Calculated properties

Compound; Space group; System; Functional; Remark; Result
NiGe (111) with a TiAl (101) overlayer; -; -; r2SCAN+rVV10; this method failed its lab check; "work of separation 3.16 J/m²; work of adhesion (at most twice the metal's surface energy) 3.16 J/m²; contact angle 57 degrees"
lanthanum(III) fluoride; P6₃cm; -; r²SCAN; signs depend on the cell's orientation; "electrons' part of the Pockels coefficient (r33) -0.03 pm/V; electrons' part of the Pockels coefficient (r51) 0.03 pm/V; electrons' part of the Pockels coefficient (r13) 0.03 pm/V"
BaEuAg₂Cu₂Ge₄; C222; under uniaxial strain of -1% in the [001] direction; PBEsol; -; magnetic moment 0.68 μB/atom
YCmV2O8; I-4m2; -; r²SCAN; -; formation energy -3.23 eV/atom